ordered Hf0.5Zr0.5N (R-3m), compare: structure
functional: RPBE against the same structure relaxed again
energy in RPBE above the lower structure in its try's report: 33 meV per atom